Crystal & Space group & Functional & Result & expt. \\
\hline
CaIr3Sn7 & R-3c & r²SCAN & energy above the hull (EAH) 44 meV/atom; cohesion energy 4.57 eV/atom; N(EF) 0.23 per eV per atom; Sommerfeld parameter γ from the bare DOS at EF 6.1 mJ/(mol K²); theoretical density 10.22 g/cc; formation energy with SOC -0.345 eV/atom & - \\
Ta5Ge3 & P63/mcm & r²SCAN & energy above the hull (EAH) 100 meV/atom; cohesion energy 6.75 eV/atom; N(EF) 0.66 per eV per atom; Sommerfeld parameter γ from the bare DOS at EF 12.48 mJ/(mol K²); theoretical density 14.04 g/cc; formation energy with SOC -0.338 eV/atom & - \\
Ba2Pt2In3 & C2/m & r²SCAN & energy above the hull (EAH) 53 meV/atom; cohesion energy 3.98 eV/atom; N(EF) 0.54 per eV per atom; Sommerfeld parameter γ from the bare DOS at EF 8.96 mJ/(mol K²); theoretical density 8.83 g/cc; formation energy with SOC -0.726 eV/atom & - \\
CoRu3 & P-6m2 & r²SCAN & energy above the hull (EAH) 108 meV/atom; cohesion energy 5.80 eV/atom; N(EF) 0.81 per eV per atom; Sommerfeld parameter γ from the bare DOS at EF 7.64 mJ/(mol K²); theoretical density 11.62 g/cc & - \\
AuSn4SeS2 & P2/m & r²SCAN & energy above the hull (EAH) 113 meV/atom; cohesion energy 3.39 eV/atom; N(EF) 0.29 per eV per atom; Sommerfeld parameter γ from the bare DOS at EF 5.44 mJ/(mol K²); theoretical density 6.97 g/cc; formation energy with SOC -0.272 eV/atom & - \\
MnRhIr6 & P4/mmm & r²SCAN & energy above the hull (EAH) 30 meV/atom; cohesion energy 6.54 eV/atom; N(EF) 1.00 per eV per atom; Sommerfeld parameter γ from the bare DOS at EF 18.80 mJ/(mol K²); theoretical density 19.43 g/cc; formation energy with SOC -0.123 eV/atom & - \\
Pd5Bi & Cmmm & r²SCAN & energy above the hull (EAH) 15 meV/atom; cohesion energy 3.98 eV/atom; N(EF) 0.54 per eV per atom; Sommerfeld parameter γ from the bare DOS at EF 7.62 mJ/(mol K²); theoretical density 12.52 g/cc; formation energy with SOC -0.141 eV/atom & - \\
MgRu2Ga2 & P4/mbm & r²SCAN & energy above the hull (EAH) 0.0 meV/atom; cohesion energy 4.32 eV/atom; N(EF) 0.36 per eV per atom; Sommerfeld parameter γ from the bare DOS at EF 4.25 mJ/(mol K²); theoretical density 8.27 g/cc & - \\
Ti2MnIr2AgGa2 & P-4m2 & r²SCAN & energy above the hull (EAH) 130 meV/atom; cohesion energy 4.95 eV/atom; N(EF) 0.50 per eV per atom; Sommerfeld parameter γ from the bare DOS at EF 9.44 mJ/(mol K²); theoretical density 11.02 g/cc; formation energy with SOC -0.518 eV/atom & - \\
NiPd6Sb & C2/m & r²SCAN & energy above the hull (EAH) 38 meV/atom; cohesion energy 4.18 eV/atom; N(EF) 0.41 per eV per atom; Sommerfeld parameter γ from the bare DOS at EF 7.68 mJ/(mol K²); theoretical density 11.2 g/cc; formation energy with SOC -0.197 eV/atom & - \\
Zr5Ga2Si & I4/mcm & r²SCAN & energy above the hull (EAH) 77 meV/atom; cohesion energy 5.47 eV/atom; N(EF) 0.75 per eV per atom; Sommerfeld parameter γ from the bare DOS at EF 14.08 mJ/(mol K²); theoretical density 6.47 g/cc & - \\
Ra5GeBr5 & C2/m & r²SCAN+rVV10 & energy above the hull (EAH) 71 meV/atom; cohesion energy 3.58 eV/atom; N(EF) 0.35 per eV per atom; Sommerfeld parameter γ from the bare DOS at EF 9.1 mJ/(mol K²); theoretical density 5.50 g/cc; formation energy with SOC -1.772 eV/atom & - \\
MAX-phase V2GaC & - & r²SCAN & energy above the hull (EAH) 0.0 meV/atom; cohesion energy 5.54 eV/atom; N(EF) 0.58 per eV per atom; Sommerfeld parameter γ from the bare DOS at EF 5.48 mJ/(mol K²); theoretical density 6.48 g/cc & density 6.39 g/cm³ (theoretical density from lattice parameters) \\
Ti4PdCu & Cmmm & r²SCAN & energy above the hull (EAH) 10 meV/atom; cohesion energy 4.73 eV/atom; N(EF) 0.60 per eV per atom; Sommerfeld parameter γ from the bare DOS at EF 8.46 mJ/(mol K²); theoretical density 6.39 g/cc & - \\
Ni3(O2)4 & R-3 & r²SCAN+U & energy above the hull (EAH) 92 meV/atom; N(EF) 0.32 per eV per atom; Sommerfeld parameter γ from the bare DOS at EF 8.4 mJ/(mol K²); theoretical density 4.88 g/cc & - \\
Y3Co2Ge4 & C2/m & r²SCAN & energy above the hull (EAH) 19 meV/atom; cohesion energy 4.87 eV/atom; N(EF) 0.46 per eV per atom; Sommerfeld parameter γ from the bare DOS at EF 9.81 mJ/(mol K²); theoretical density 6.62 g/cc & - \\
V6PtSi & Pm-3 & r²SCAN & energy above the hull (EAH) 18 meV/atom; cohesion energy 5.28 eV/atom; N(EF) 1.41 per eV per atom; Sommerfeld parameter γ from the bare DOS at EF 26.56 mJ/(mol K²); theoretical density 8.28 g/cc; formation energy with SOC -0.493 eV/atom & - \\
Sc2Sn & P6_3/mmc & r²SCAN & energy above the hull (EAH) 32 meV/atom; cohesion energy 4.41 eV/atom; N(EF) 0.46 per eV per atom; Sommerfeld parameter γ from the bare DOS at EF 3.27 mJ/(mol K²); theoretical density 5.09 g/cc; formation energy with SOC -0.640 eV/atom & - \\
BaNi2Al & Pmmn & r²SCAN & energy above the hull (EAH) 106 meV/atom; cohesion energy 4.01 eV/atom; N(EF) 0.43 per eV per atom; Sommerfeld parameter γ from the bare DOS at EF 4.08 mJ/(mol K²); theoretical density 5.50 g/cc & - \\
Sr3Al3Si2 & Cmcm & r²SCAN & energy above the hull (EAH) 45 meV/atom; cohesion energy 3.59 eV/atom; N(EF) 0.35 per eV per atom; Sommerfeld parameter γ from the bare DOS at EF 6.48 mJ/(mol K²); theoretical density 3.10 g/cc & - \\
Hf2Ir2Al & Immm & r²SCAN & energy above the hull (EAH) 80 meV/atom; cohesion energy 7.06 eV/atom; N(EF) 0.60 per eV per atom; Sommerfeld parameter γ from the bare DOS at EF 7.10 mJ/(mol K²); theoretical density 14.4 g/cc; formation energy with SOC -0.955 eV/atom & - \\
Y10PdCd3 & P6_3/mmc & r²SCAN & energy above the hull (EAH) 0.0 meV/atom; cohesion energy 3.79 eV/atom; N(EF) 0.53 per eV per atom; Sommerfeld parameter γ from the bare DOS at EF 17.4 mJ/(mol K²); theoretical density 5.49 g/cc & - \\
Cs2Mg3AcF12 & R-3m & r²SCAN & energy above the hull (EAH) 61 meV/atom; cohesion energy 4.69 eV/atom; N(EF) 0.59 per eV per atom; Sommerfeld parameter γ from the bare DOS at EF 24.8 mJ/(mol K²); theoretical density 4.55 g/cc; formation energy with SOC -3.549 eV/atom & - \\
TaPtCu & Imm2 & r²SCAN & energy above the hull (EAH) 29 meV/atom; cohesion energy 6.28 eV/atom; N(EF) 0.41 per eV per atom; Sommerfeld parameter γ from the bare DOS at EF 2.88 mJ/(mol K²); theoretical density 16.46 g/cc; formation energy with SOC -0.433 eV/atom & - \\